Simulation summary

| formula | space group | functional | shear modulus μ [GPa] | elastic modulus (E) [GPa] | Poisson's ratio (μ) | mass density [g/cm3] | hydrostatic bulk modulus [GPa] | elastic anisotropy index Aᵁ |
|---|---|---|---|---|---|---|---|---|
| Ba3Si2As4 | C2/c | r2SCAN+rVV10 | 25.8 | 64.5 | 0.25 | 4.69 | 43.1 | 0.87 |
| Au1 Ba8 O2 | C2/m, monoclinic | r2SCAN+rVV10 | 4.7 | 12.2 | 0.30 | 3.95 | 9.9 | 1.3 |